First-principles data

* BaIn2Se2S2 [Cccm, no. 66]: r2SCAN+rVV10 rms displacement at 298 K (Se, a) 0.115 Å, rms displacement at 298 K (Se, b) 0.134 Å, rms displacement at 298 K (Se, c) 0.109 Å, rms displacement at 298 K (S, a) 0.113 Å, rms displacement at 298 K (S, b) 0.118 Å, rms displacement at 298 K (S, c) 0.123 Å
* Mg2TeO5 [C2/c, no. 15]: r2SCAN meta-GGA rms displacement at 298 K (O, a) 0.078 Å, rms displacement at 298 K (O, b) 0.071 Å, rms displacement at 298 K (O, c) 0.079 Å
* Ba3Pt4Al4 [Cmcm]: r2SCAN meta-GGA rms displacement at 298 K (Ba, a) 0.127 Å, rms displacement at 298 K (Ba, b) 0.162 Å, rms displacement at 298 K (Ba, c) 0.143 Å, rms displacement at 298 K (Pt, a) 0.112 Å, rms displacement at 298 K (Pt, b) 0.119 Å, rms displacement at 298 K (Pt, c) 0.119 Å
* Ba2CuTeO6 [P-1, no. 2]: r2SCAN meta-GGA rms displacement at 298 K (Te, a) 0.062 Å, rms displacement at 298 K (Te, b) 0.063 Å, rms displacement at 298 K (Te, c) 0.060 Å, rms displacement at 298 K (O, a) 0.097 Å, rms displacement at 298 K (O, b) 0.106 Å, rms displacement at 298 K (O, c) 0.099 Å
* Cd2(SO4)(OH)2 [C2/c, no. 15]: r2SCAN meta-GGA rms displacement at 298 K (Cd, a) 0.114 Å, rms displacement at 298 K (Cd, b) 0.097 Å, rms displacement at 298 K (Cd, c) 0.097 Å, rms displacement at 298 K (H, a) 0.153 Å, rms displacement at 298 K (H, b) 0.180 Å, rms displacement at 298 K (H, c) 0.195 Å
* MgCr2V2S8 [Imm2, no. 44]: r2SCAN meta-GGA rms displacement at 298 K (V, a) 0.090 Å, rms displacement at 298 K (V, b) 0.105 Å, rms displacement at 298 K (V, c) 0.121 Å, rms displacement at 298 K (S, a) 0.097 Å, rms displacement at 298 K (S, b) 0.091 Å, rms displacement at 298 K (S, c) 0.097 Å
* SrBr2 [Pnma]: r2SCAN+rVV10 rms displacement at 298 K (Sr, a) 0.132 Å, rms displacement at 298 K (Sr, b) 0.129 Å, rms displacement at 298 K (Sr, c) 0.131 Å, rms displacement at 298 K (Br, a) 0.136 Å, rms displacement at 298 K (Br, b) 0.144 Å, rms displacement at 298 K (Br, c) 0.134 Å
* La2MoSiO8 [P21/c]: r2SCAN meta-GGA rms displacement at 298 K (Si, a) 0.072 Å, rms displacement at 298 K (Si, b) 0.074 Å, rms displacement at 298 K (Si, c) 0.065 Å, rms displacement at 298 K (O, a) 0.101 Å, rms displacement at 298 K (O, b) 0.100 Å, rms displacement at 298 K (O, c) 0.099 Å
* Cs2NaMnF6 [C2/m, no. 12]: r2SCAN+U rms displacement at 298 K (Cs, a) 0.124 Å, rms displacement at 298 K (Cs, b) 0.123 Å, rms displacement at 298 K (Cs, c) 0.134 Å, rms displacement at 298 K (Na, a) 0.117 Å, rms displacement at 298 K (Na, b) 0.121 Å, rms displacement at 298 K (Na, c) 0.112 Å
* PbFeGe3O7(OH)2·H2O [P21/m, no. 11]: r2SCAN+U rms displacement at 298 K (H, a) 0.151 Å, rms displacement at 298 K (H, b) 0.174 Å, rms displacement at 298 K (H, c) 0.157 Å
* LaNbO4 (lanthanum niobate) [P2/c, no. 13]: r2SCAN meta-GGA rms displacement at 298 K (La, a) 0.067 Å, rms displacement at 298 K (La, b) 0.068 Å, rms displacement at 298 K (La, c) 0.067 Å, rms displacement at 298 K (Nb, a) 0.063 Å, rms displacement at 298 K (Nb, b) 0.068 Å, rms displacement at 298 K (Nb, c) 0.058 Å
* NaMnSi2O6 [C2/c]: r2SCAN+U rms displacement at 298 K (Na, a) 0.124 Å, rms displacement at 298 K (Na, b) 0.087 Å, rms displacement at 298 K (Na, c) 0.111 Å, rms displacement at 298 K (Mn, a) 0.060 Å, rms displacement at 298 K (Mn, b) 0.059 Å, rms displacement at 298 K (Mn, c) 0.066 Å
* chalcopyrite silver aluminum selenide: r2SCAN meta-GGA rms displacement at 298 K (Ag, c) 0.187 Å, rms displacement at 298 K (Ag, perpendicular to c) 0.175 Å, rms displacement at 298 K (Al, c) 0.110 Å, rms displacement at 298 K (Al, perpendicular to c) 0.110 Å, rms displacement at 298 K (Se, c) 0.129 Å, rms displacement at 298 K (Se, perpendicular to c) 0.116 Å
* NaSmGeO4 [Pnma, no. 62]: r2SCAN meta-GGA rms displacement at 298 K (Na, a) 0.120 Å, rms displacement at 298 K (Na, b) 0.110 Å, rms displacement at 298 K (Na, c) 0.106 Å, rms displacement at 298 K (Sm, a) 0.071 Å, rms displacement at 298 K (Sm, b) 0.072 Å, rms displacement at 298 K (Sm, c) 0.077 Å
* CaTa2O3(PO4)2 [C2/c, no. 15]: r2SCAN meta-GGA rms displacement at 298 K (P, a) 0.062 Å, rms displacement at 298 K (P, b) 0.070 Å, rms displacement at 298 K (P, c) 0.061 Å, rms displacement at 298 K (O, a) 0.097 Å, rms displacement at 298 K (O, b) 0.093 Å, rms displacement at 298 K (O, c) 0.092 Å
* SrAl2Si2O8 (strontium aluminosilicate) [C2/c, no. 15]: r2SCAN meta-GGA rms displacement at 298 K (Sr, a) 0.110 Å, rms displacement at 298 K (Sr, b) 0.128 Å, rms displacement at 298 K (Sr, c) 0.089 Å, rms displacement at 298 K (Al, a) 0.077 Å, rms displacement at 298 K (Al, b) 0.084 Å, rms displacement at 298 K (Al, c) 0.079 Å
* CuAl2Si2O7F2 [Pnma, no. 62]: r2SCAN meta-GGA rms displacement at 298 K (Si, a) 0.056 Å, rms displacement at 298 K (Si, b) 0.053 Å, rms displacement at 298 K (Si, c) 0.057 Å, rms displacement at 298 K (O, a) 0.072 Å, rms displacement at 298 K (O, b) 0.063 Å, rms displacement at 298 K (O, c) 0.075 Å
* beta-magnesium sulfate: r2SCAN meta-GGA rms displacement at 298 K (O, a) 0.096 Å, rms displacement at 298 K (O, b) 0.099 Å, rms displacement at 298 K (O, c) 0.097 Å
* OsSbSe [P21/c, no. 14]: r2SCAN meta-GGA rms displacement at 298 K (Os, a) 0.051 Å, rms displacement at 298 K (Os, b) 0.050 Å, rms displacement at 298 K (Os, c) 0.051 Å, rms displacement at 298 K (Sb, a) 0.060 Å, rms displacement at 298 K (Sb, b) 0.058 Å, rms displacement at 298 K (Sb, c) 0.060 Å
* Ba2CuWO6 [I4/mmm, no. 139]: r2SCAN meta-GGA rms displacement at 298 K (Ba, c) 0.089 Å, rms displacement at 298 K (Ba, perpendicular to c) 0.076 Å, rms displacement at 298 K (Cu, c) 0.097 Å, rms displacement at 298 K (Cu, perpendicular to c) 0.061 Å, rms displacement at 298 K (W, c) 0.062 Å, rms displacement at 298 K (W, perpendicular to c) 0.057 Å
* CrSbSe3 [Pnma]: r2SCAN+rVV10 rms displacement at 298 K (Cr, a) 0.094 Å, rms displacement at 298 K (Cr, b) 0.080 Å, rms displacement at 298 K (Cr, c) 0.093 Å, rms displacement at 298 K (Sb, a) 0.122 Å, rms displacement at 298 K (Sb, b) 0.101 Å, rms displacement at 298 K (Sb, c) 0.153 Å
* SrCaGe [Pnma, no. 62]: r2SCAN meta-GGA rms displacement at 298 K (Sr, a) 0.115 Å, rms displacement at 298 K (Sr, b) 0.127 Å, rms displacement at 298 K (Sr, c) 0.117 Å, rms displacement at 298 K (Ca, a) 0.116 Å, rms displacement at 298 K (Ca, b) 0.103 Å, rms displacement at 298 K (Ca, c) 0.108 Å
* scheelite europium orthovanadate: r2SCAN meta-GGA rms displacement at 298 K (Eu, c) 0.066 Å, rms displacement at 298 K (Eu, perpendicular to c) 0.071 Å, rms displacement at 298 K (V, c) 0.073 Å, rms displacement at 298 K (V, perpendicular to c) 0.061 Å, rms displacement at 298 K (O, c) 0.088 Å, rms displacement at 298 K (O, perpendicular to c) 0.087 Å
* Li3FeF6 (lithium hexafluoroferrate) [Pna21, no. 33]: r2SCAN+U rms displacement at 298 K (F, a) 0.114 Å, rms displacement at 298 K (F, b) 0.109 Å, rms displacement at 298 K (F, c) 0.102 Å
* FrK4H5 [C2/m]: r2SCAN+rVV10 rms displacement at 298 K (H, a) 0.211 Å, rms displacement at 298 K (H, b) 0.210 Å, rms displacement at 298 K (H, c) 0.213 Å
* Ni7PdSi8 [P-1, no. 2]: r2SCAN meta-GGA rms displacement at 298 K (Si, a) 0.072 Å, rms displacement at 298 K (Si, b) 0.072 Å, rms displacement at 298 K (Si, c) 0.070 Å
* BaCdSbF [P4/nmm]: r2SCAN+rVV10 rms displacement at 298 K (Ba, c) 0.121 Å, rms displacement at 298 K (Ba, perpendicular to c) 0.100 Å, rms displacement at 298 K (Cd, c) 0.133 Å, rms displacement at 298 K (Cd, perpendicular to c) 0.116 Å, rms displacement at 298 K (Sb, c) 0.109 Å, rms displacement at 298 K (Sb, perpendicular to c) 0.108 Å
* SrMgNi(PO4)2 [P-1, no. 2]: r2SCAN+U rms displacement at 298 K (O, a) 0.087 Å, rms displacement at 298 K (O, b) 0.098 Å, rms displacement at 298 K (O, c) 0.093 Å
* CaIn2S4 [Cccm]: r2SCAN meta-GGA rms displacement at 298 K (Ca, a) 0.145 Å, rms displacement at 298 K (Ca, b) 0.139 Å, rms displacement at 298 K (Ca, c) 0.117 Å, rms displacement at 298 K (In, a) 0.088 Å, rms displacement at 298 K (In, b) 0.130 Å, rms displacement at 298 K (In, c) 0.126 Å
* BaSi2O5 [Pnma]: r2SCAN meta-GGA rms displacement at 298 K (Ba, a) 0.138 Å, rms displacement at 298 K (Ba, b) 0.122 Å, rms displacement at 298 K (Ba, c) 0.105 Å, rms displacement at 298 K (Si, a) 0.090 Å, rms displacement at 298 K (Si, b) 0.101 Å, rms displacement at 298 K (Si, c) 0.107 Å
* LaTa3O9 [Pnma, no. 62]: r2SCAN meta-GGA rms displacement at 298 K (La, a) 0.069 Å, rms displacement at 298 K (La, b) 0.061 Å, rms displacement at 298 K (La, c) 0.103 Å, rms displacement at 298 K (Ta, a) 0.056 Å, rms displacement at 298 K (Ta, b) 0.070 Å, rms displacement at 298 K (Ta, c) 0.056 Å
* GdBO3 (gadolinium borate) [C2/c, no. 15]: r2SCAN meta-GGA rms displacement at 298 K (Gd, a) 0.061 Å, rms displacement at 298 K (Gd, b) 0.062 Å, rms displacement at 298 K (Gd, c) 0.059 Å, rms displacement at 298 K (B, a) 0.065 Å, rms displacement at 298 K (B, b) 0.065 Å, rms displacement at 298 K (B, c) 0.061 Å